Calculated properties

| formula | space group | functional | remark | result |
|---|---|---|---|---|
| KFe2GeAs | I4mm | r2SCAN | - | unit cell volume 218.4 Å³; number of formula units Z 2 |
| TaV3Si2C2 | P3m1 | HSE06 | - | unit cell volume (Z = 1) 93.19 Å³ |
| KCo2ScO4 | P-3m1 | r2SCAN+rVV10 | - | unit cell volume 99.60 Å³; number of formula units Z 1 |
| BaTa6O16 | Amm2 | r2SCAN | - | unit cell volume 604.0 Å³; number of atoms in the cell 46; volume per atom 13.13 Å³ |
| Sn3PtS8 | R-3m | PBE | - | unit cell volume (hexagonal axes, 36 atoms) 854.1 Å³ |
| Mg2Zn3SSe4 | R3m | r2SCAN | - | unit cell volume (hexagonal axes) 701.2 Å³; number of formula units Z 3; volume per atom 23.37 Å³ |
| LuGaAl2O6 | R3 | MACE-MPA-0+D3(BJ) (machine-learned potential) | - | unit cell volume (hexagonal axes, 30 atoms) 298.5 Å³ |
| InGaSb2 | Cmmm | r2SCAN | doubtful: it relaxed to a cell whose proportions differ from the given one's by over 8% | unit cell volume 406.6 Å³; number of formula units Z 4 |